Computed values

ordered In₀.₅Al₀.₅P (P3m1) | PBEsol+D3(BJ) | volume of the conventional unit cell 88.68 Å³ | number of atoms in the cell 4